DFT results

Task: estimate the r2SCAN result for Mg2HfZrRh4 (P4/mmm).
Answer: unit cell volume 127.8 Å³, number of formula units Z 1 and volume per atom 15.98 Å³